DFT results

We ran r2SCAN on Fr2Tl2I3Br (Pm) (-2% [001] uniaxial strain) (remark: without LO-TO splitting) and found that its highest-frequency Γ mode without LO–TO splitting is 72 cm^-1.
We ran r²SCAN+rVV10 with HSE06 band edges on Ta2Ni(211) on top of Mg2Si(110) (remark: this method failed a lab check: a barrier's change between two metals on one substrate) and found that its Schottky barrier to the conduction band is 0.26 eV and its Schottky barrier to the valence band is 0.28 eV.
When HgGa4Bi4Te (R3m) (on the lattice of HgGa4Sb4Te) is calculated with PET-OMat-S (machine-learned potential) (remark: without LO-TO splitting), the highest-frequency Γ mode without LO–TO splitting is 208 cm^-1.
When Co2Pd4As3 (Amm2) is calculated with r2SCAN, the real part of the dielectric constant at a wavelength of 633 nm is 2.1 and the ε″(633 nm) is 21.
When TaBS (R-3m) is calculated with r²SCAN+rVV10, the bulk modulus is 85 GPa.
We ran r2SCAN on FeCuSi (Cmcm) (at 16 GPa) and found that its mean density of states in a window of roughly ±0.4 eV centred on E_F is 0.412 states/eV per atom and its largest atomic spin magnetic moment is 2.160 μ_B.
We ran an index that was given by hand on La3GaSe6 (Cmc2_1) (gap: HSE06, wavelength: 193, period: 100, width: 30, height: 150) (remark: with an index that was given by hand) and found that its polarization extinction ratio (PER) of the wire grid at 193 nm is 30.0 dB, its wire-grid transmission for the passed polarisation at 193 nm is 27 %, its thin-film refractive index (n) at λ = 193 nm is 2.13 and its extinction coefficient k of the film at 193 nm is 1.60.
We ran HSE06+BSE on Na2TlNbO4 (I-42m) and found that its E_b^exc of the direct-exciton ground state is 0.642 eV, its lowest optically allowed excitonic transition energy is 4.073 eV and its index of refraction at 589 nm (excitons included) is 2.174.
When Zr3Pd4As4 (Pm) is calculated with HSE06+SOC, the thermopower S (undoped, T = 300 K) is -3 uV/K, the thermopower S (undoped, T = 600 K) is -4 uV/K and the thermopower S (undoped, T = 900 K) is -3 uV/K.
We ran HSE06 on Ag3ZrBr8 (R-3m) and found that its largest magnitude of the magnetisation integrated over one Br-centred atomic sphere is 0.17 μ_B and its largest magnitude of the magnetisation integrated over one Ag-centred atomic sphere is 0.11 μ_B.
We ran phonons at Γ and the response to a field (r²SCAN+rVV10) on Cd5OS4 (I-4) (temperature: 600, bands: hse06, carriers: electrons, doping: 19) and found that its static dielectric constant used in AMSET is 9.7 and its effective polar phonon frequency in energy units is 40 meV.
When the (010) facet of ScAlTa2O8 (Cmmm) (10.1 Å thick) is calculated with r²SCAN+rVV10, the surface ionization potential (IP) is 7.26 eV.
We ran rVV10 on copper replacing iron (Cu_Fe) in FeZrBr6 (C2/m) (1 in every 4 substituted) (remark: doubtful: the moment doesn't fit the electron count, so bands are partly filled on this k-mesh) and found that its total spin magnetic moment of the cell is 3.805 μ_B and its largest atomic spin magnetic moment is 3.531 μ_B.
We ran r2SCAN on Ca2Pd6Sn (C2/m) and found that its ρλ along the worst axis is 27.1 ×10⁻¹⁶ Ω m².
When BaSm2Ti3O10 (Cmcm) is calculated with r2SCAN (remark: has imaginary modes), the phonon ω_min (imaginary modes negative) is -131 cm^-1, the phonon cutoff frequency is 878 cm^-1 and the highest LO phonon frequency at Γ is 878 cm^-1.
We ran r2SCAN on ScAsO3 (R3m) and found that its highest principal lattice thermal conductivity (LTC) at 300 K from an r2SCAN phonon BTE calculation is 13.51 W/(m K).
We ran r²SCAN+rVV10 on C15H13N3O5SZn (P-1) and found that its energy above the ground-state hull is 208 meV atom⁻¹, its crystal binding energy relative to isolated atoms is 5.05 eV atom⁻¹ and its calculated density is 1.92 g/cm³.
When TiRh7 (Fm-3m) is calculated with r²SCAN, from the Fermi surface, the average Drude plasma frequency is 6.86 eV.
When NiCo2Sn2 (P-6m2) is calculated with PET-OMat-S (machine-learned potential) (remark: not the ground state), the Voigt–Reuss–Hill shear modulus is 50.00 GPa, the Young's modulus E in the Hill approximation is 132.1 GPa, the elastic constant C11 is 183.5 GPa, the elastic constant C12 is 100.2 GPa, the elastic constant C13 is 75.87 GPa and the elastic constant C33 is 235.8 GPa.
We ran HISS on WCo2 (Fd-3m) and found that its calculated energy gap is 0.00 eV.
We ran r²SCAN with HSE06 band edges on a native terbium interstitial (Tb_i) in α-Tb2S3 (at the chemical potential limit most favorable to the defect) (remark: further charges may be stable) and found that its ΔH_f (E_F = E_VBM + E_g/2) is 1.07 eV.
When TiCo3Ir2Al2 (P-4m2) is calculated with r²SCAN+SOC, the magneto-crystalline anisotropy energy density K_MCA is -3.46 MJ/m³, the magnetocrystalline energy is -0.75 meV per magnetic atom and the spin magnetisation is 0.53 T.
We ran Meep, on r²SCAN with the gap of HSE06 on 4H-SiC (P63mc) and found that its polarization extinction ratio (PER) of the wire grid at 248 nm is 2.1 dB and its wire-grid transmission for the passed polarisation at 248 nm is 94 %.
When electrons in ZnSn2F6 (P2_1/c) is calculated with HSE06+SOC, the S (900 K, doping 1e+18 cm⁻³) is -732 uV/K, the S (900 K, doping 1e+19 cm⁻³) is -533 uV/K, the S (900 K, doping 1e+20 cm⁻³) is -336 uV/K and the S (900 K, doping 1e+21 cm⁻³) is -149 uV/K.